DFT results

tetragonal LaRu2P2 (I4/mmm, No. 139) / r²SCAN+rVV10 / cell volume: 175.6 Å³ / number of formula units Z: 2
tetragonal LaLu2Ga2 (I4/mmm, No. 139) / PET-OMat-S (machine-learned potential) / volume of the conventional unit cell: 263.7 Å³ / number of formula units Z: 2
cubic Mg2Sn / DFT (LDA) / cell volume: 295.3 Å³ / number of formula units Z: 4 / volume per atom: 24.61 Å³
orthorhombic Se (Cmme, No. 67) / HSE06+D3(BJ) / conventional cell volume (8 atoms): 220.1 Å³ / volume per atom: 27.51 Å³
monoclinic Mg8Pt4Pd2ZnIn (P2/m, No. 10) / PET-MAD-S 1.6 (machine-learned potential) / unit cell volume: 260.8 Å³ / number of formula units Z: 1
HfO2 (P42/nmc) / SCAN / unit cell volume: 65.23 Å³ / number of formula units Z: 2
tetragonal Nb4Rh (I4/m, No. 87) / DFT-HSE06 / unit cell volume: 169.0 Å³ / number of formula units Z: 2
cubic BeNi (Pm-3m, No. 221) / r²SCAN+rVV10 / unit cell volume (Z = 1): 17.23 Å³
La2YSnN (P4/mmm) / DFT-r2SCAN / cell volume V (Z = 1): 126.3 Å³
tetragonal MnFe2Ni (P4/mmm, No. 123) / DFT-PBEsol (remark: doubtful) / volume of the unit cell (Z = 1): 41.98 Å³ / volume per atom: 10.50 Å³
trigonal GaAl2N3 (P3m1, No. 156) / PET-MAD-S 1.6+D3(BJ) (machine-learned potential) / unit cell volume: 127.6 Å³ / number of atoms in the cell: 12 / volume per atom: 10.63 Å³
monoclinic Zr8SnSi3Ge4 (Cm, No. 8) / DFT-r2SCAN / unit cell volume: 604.1 Å³ / number of atoms in the cell: 32
cubic MgScPdSn (F-43m, No. 216) / DFT-r2SCAN / volume of the unit cell (Z = 4): 309.4 Å³
H-LiTa3O8 (Pmma, No. 51) / DFT-r2SCAN / volume of the unit cell (48 atoms): 589.9 Å³
Ga2AlAsTe3 (Cm) / r²SCAN+SOC / volume of the conventional unit cell (Z = 2): 405.7 Å³
Bi7Br3 (C2/m) / PBE+D3(BJ) / volume of the conventional unit cell (20 atoms): 662.1 Å³ / volume per atom: 33.11 Å³
trigonal BaTlSiH (P3m1, No. 156) / DFT-PBEsol / volume of the unit cell (Z = 1): 92.60 Å³ / volume per atom: 23.15 Å³
orthorhombic Pt2CoPdNi4Si4 (Pmm2, No. 25) / DFT-PBEsol / cell volume: 145.2 Å³ / number of formula units Z: 1
cubic Cs2GeF6 (Fm-3m, No. 225) / DFT-r2SCAN / unit cell volume (36 atoms): 723.2 Å³ / volume per atom: 20.09 Å³
orthorhombic NdPtGe (Imm2, No. 44) / DFT-PBE / unit cell volume: 253.8 Å³ / number of atoms in the cell: 12 / volume per atom: 21.15 Å³
monoclinic Tl2Cu(SeO3)2 (C2/m, No. 12) / r²SCAN+rVV10 / volume of the conventional unit cell: 375.1 Å³ / number of formula units Z: 2
α-Ga2O3 (R-3c, No. 167) / DFT-PBEsol / volume of the conventional unit cell (hexagonal axes, 30 atoms): 291.2 Å³
trigonal ThMn2C2 (P-3m1, No. 164) / DFT-r2SCAN / cell volume (Z = 1): 68.20 Å³
Y6TeS12 (R-3) / DFT-r2SCAN / conventional cell volume (hexagonal axes, Z = 3): 1363 Å³